DFT (r2SCAN) predicts that NbRuB in P-62m has a CIELAB lightness L* of 79, a CIE a* of 3, a CIE b* of -1 and a chroma in the CIE L*a*b* colour space of 3. r2SCAN+rVV10 gives BaAg2InTe4 in I-42m a CIELAB lightness L* of 63, a CIE a* of 0.00, a CIE b* of -3 and a chroma in the CIE L*a*b* colour space of 3. DFT (r2SCAN) gives tetragonal Sc$_{2}$IrGa in P4/mmm a CIELAB lightness L* of 78, a CIE a* of 0.00, a CIE b* of 6 and a chroma in the CIE L*a*b* colour space of 6. DFT (r2SCAN) predicts that cubic Laves phase GdFe$_{2}$ has a CIELAB lightness L* of 80, a CIE a* of -2, a CIE b* of 6 and a chroma in the CIE L*a*b* colour space of 6. DFT (r2SCAN) predicts that hexagonal Zr$_{6}$AuSb$_{2}$ in P$\bar{6}$2m has a CIELAB lightness L* of 78, a CIE a* of 0.00, a CIE b* of 4 and a chroma in the CIE L*a*b* colour space of 4. DFT (r2SCAN) gives hexagonal LiCaGa$_{4}$ in P$\bar{6}$m2 a CIELAB lightness L* of 80, a CIE a* of 2, a CIE b* of -1 and a chroma in the CIE L*a*b* colour space of 2. DFT (r2SCAN) predicts that Mg3ZrAu2 in Pmc21 has a CIELAB lightness L* of 84, a CIE a* of -1, a CIE b* of 2 and a chroma in the CIE L*a*b* colour space of 2. DFT (r2SCAN) gives tetragonal BaPdCu$_{5}$P$_{2}$ in P4/mmm a CIELAB lightness L* of 75, a CIE a* of 0.00, a CIE b* of 8 and a chroma in the CIE L*a*b* colour space of 8. DFT (r2SCAN) gives Ba2AgZn in Amm2 a CIELAB lightness L* of 80, a CIE a* of 1, a CIE b* of 15 and a chroma in the CIE L*a*b* colour space of 15. DFT (r2SCAN) gives Sc2Pd5Al in Pbam a CIELAB lightness L* of 78, a CIE a* of 1, a CIE b* of -1 and a chroma in the CIE L*a*b* colour space of 1. DFT (r2SCAN) predicts that hexagonal KAg$_{2}$ in P6$_{3}$/mmc has a CIELAB lightness L* of 82, a CIE a* of -3, a CIE b* of -2 and a chroma in the CIE L*a*b* colour space of 4. DFT (r2SCAN) gives orthorhombic Cu$_{8}$AgAl$_{4}$ in Pmm2 a CIELAB lightness L* of 83, a CIE a* of -1, a CIE b* of 1 and a chroma in the CIE L*a*b* colour space of 2. DFT (r2SCAN) predicts that Sr2Cu2In3 in C2/m has a CIELAB lightness L* of 82, a CIE a* of 4, a CIE b* of 8 and a chroma in the CIE L*a*b* colour space of 8. DFT (r2SCAN) predicts that orthorhombic Sr$_{2}$MgAg$_{3}$ in Fmmm has a CIELAB lightness L* of 88, a CIE a* of -2, a CIE b* of 4 and a chroma in the CIE L*a*b* colour space of 4. DFT (r2SCAN) predicts that orthorhombic Mg$_{5}$Pd$_{6}$In in Immm has a CIELAB lightness L* of 83, a CIE a* of 2, a CIE b* of 14 and a chroma in the CIE L*a*b* colour space of 14. DFT (r2SCAN) gives LaYIr2P2O2 in P4mm a CIELAB lightness L* of 64, a CIE a* of -2, a CIE b* of -7 and a chroma in the CIE L*a*b* colour space of 8.